DFT results

Crystal; Space group; System; Functional; Remark; Result; lab value
SrYO(BO3); No. 62; -; r²SCAN+SOC; -; r2SCAN gap with the coupling 4.80 eV; -
MgNa2SnSe4; No. 82; -; PET-MAD-S 1.6 (machine-learned potential); -; "elastic constant C44 13.59 GPa; Poisson's ratio (Hill average) 0.362; longitudinal speed of sound in a polycrystal 3.064 km/s; transverse speed of sound in a polycrystal 1.425 km/s; elastic Debye temperature 154.5 K"; -
CaMgPd2In4; No. 38; -; r2SCAN meta-GGA; -; "colour CIELAB (L*) 81; colour CIELAB (a*) 0.00; colour CIELAB (b*) 1; colour CIELAB (C*) 1"; -
ZnTe; No. 186; -; WC; doubtful: it includes the strain energy of another functional's geometry; formation energy -0.41 eV per atom; ZnTe (F-43m): formation enthalpy = -119.3 kJ/mol (298 K)
Mo2TeSe3; P3m1; at 300 K; r²SCAN+rVV10; -; "median speed (heat carriers along the best direction) 2.3 km/s; median lifetime (heat carriers along the best direction) 32 ps"; -
La4Mg; No. 87; -; r2SCAN meta-GGA; -; "permittivity at 633 nm (ε1) -18; permittivity at 633 nm (ε2) 21"; -
BiGa2Te2; No. 160; -; HSE06+D3; -; magnetic moment 0.00 μB per atom; -
LiBH4·H2O; No. 14; (100) surface, top layer H, then H and H; r²SCAN+rVV10; -; surface energy 0.16 J/m²; -
Co4PdNi3; No. 12; neutral Pd vacancy defect, 32-atom supercell; r2SCAN meta-GGA; -; "mean outward shift of the defect site's first shell of neighbours -0.061 Å; largest shift of a host atom 0.128 Å"; -
Tm on AlAs(110); -; -; r2SCAN meta-GGA; -; interface energy -2.42 J/m²; -
Ca2Pt5Ga4; No. 69; -; r2SCAN meta-GGA; -; "unscreened plasma energy of free electrons 3.93 eV; least unscreened plasma energy over polarisations 2.54 eV; lowest plasmon 12.69 eV; plasmonic quality −ε1/ε2 at 633 nm 0.57; sunlight absorbed by an opaque piece 40 %"; -
Ca2Ni5Ga4; Fmmm; -; r2SCAN meta-GGA; -; "shear modulus 45.9 GPa; Young's modulus 119 GPa; Poisson ratio 0.30; density 6.16 g/cm³; hydrostatic bulk modulus 96.8 GPa; universal anisotropy index 0.48"; -
Sn2WF8; No. 12; -; r²SCAN+U+rVV10; -; magnetisation 0.13 T; -
ErCoSi; No. 62; (001) surface, top layer Er, then Si; r2SCAN meta-GGA; -; surface energy 1.89 J/m²; -
Rb4Ce3PaS8; No. 166; -; r²SCAN+rVV10; -; states at the Fermi level 0.50 per eV per atom; -
ScTe5; No. 63; -; r²SCAN+rVV10; -; "width of hyperbolic range 1.14 eV; mean interband ε2 from 800 to 2500 nm 21"; -
InAl2BiSb2; P3m1; (11-20) surface; r²SCAN+rVV10; -; surface ionization energy 4.75 eV; -
Pmmn Cu3Sn(100) on F-43m BAs(110); -; -; r²SCAN+rVV10; this method failed a lab check: work of separation; work of separation 1.62 J/m²; -
orthorhombic MoGe2; -; -; r2SCAN meta-GGA; -; "plasma frequency 1.29 eV; rms Fermi velocity 3.20 ×10⁵ m/s; resistivity times mean free path 101 ×10⁻¹⁶ Ω m²; lowest plasma frequency 1.26 eV; highest plasma frequency 1.31 eV; resistivity times mean free path along best axis 90.6 ×10⁻¹⁶ Ω m²"; -
Fe2RhCu; No. 123; -; r²SCAN+SOC; -; spin magnetisation 1.61 T; -
Co2Fe3Cr(PO4)6; R3; -; r²SCAN+U shifted to the HSE06 gap; -; "theoretical onset above band gap 0.03 eV; onset of direct absorption at 10 per μm 0.91 eV; direct absorption at 589 nm 4.2 per μm; efficiency of an ideal solar cell 0.5 μm thick by direct absorption 27.3 %"; -
YBiOS2; No. 129; for T = 300 K; r²SCAN+rVV10; -; "lattice thermal conductivity 4.7 W/(m K); isotopically pure lattice thermal conductivity 4.7 W/(m K); lattice thermal conductivity in 100 nm grains 3.9 W/(m K); lattice thermal diffusivity 2.7 mm²/s; isochoric heat capacity 1.74 MJ/(m³ K); heat capacity weighted anharmonic linewidth percent of frequency 2.9"; -
Ti6NiTe2; P-62m; -; r2SCAN meta-GGA; -; "interband ε2 (0.5 eV) 40; interband ε2 (0.75 eV) 62; interband ε2 (1 eV) 41; interband ε2 (1.25 eV) 35; interband ε2 (1.5 eV) 25; interband ε2 (2 eV) 20"; -
BaSnF4; No. 129; -; r²SCAN+rVV10; -; "energy above hull 0.0 meV/atom; cohesive energy 4.93 eV/atom; density 5.49 g/cm³; formation energy with spin-orbit coupling -3.383 eV/atom"; density = 5.15 g/cm³ (tetragonal, X-ray density)
Ta2WGe2; No. 127; (001) in-plane biaxial strain of +1.5%; r2SCAN meta-GGA; -; volume 16.3 Å³ per atom; -
BaCu2GeS4; No. 152; at 1 gigapascals; r2SCAN meta-GGA; -; static dielectric constant 10.2; -
AgZnVO4; I-4; +0.8% biaxial strain in the (100) plane; HISS; -; "theoretical smallest direct gap 4.915 eV; energy relative to the unstrained cell 0.485 meV/atom; mean in-plane stress, positive in tension 0.622 GPa"; -
CoGa4Al; No. 140; -; r²SCAN+DMFT at 600 K with a fixed double counting; -; magnetic ions' share of the states at the poorer edge of the gap by DMFT, taken as 0 if there is no gap or a wide band sets it 0.00 %; -
YRhZn4; No. 216; -; r2SCAN meta-GGA; -; volume 15.5 Å³ per atom; -
Si3As4; No. 8; non-spin-polarized; r2SCAN meta-GGA; -; "density 4.21 g/cm³; cohesive energy 3.64 eV/atom; states at Fermi level 0.04 per eV per atom"; -
BaMgPt2Al; No. 119; (100) surface, 4.3 Å thick; DFT-LDA; doubtful: it includes the strain energy of another functional's geometry; surface energy 1.15 J/m²; -
Sc12AgAl3; No. 123; -; r2SCAN meta-GGA; -; volume 21.9 Å³ per atom; -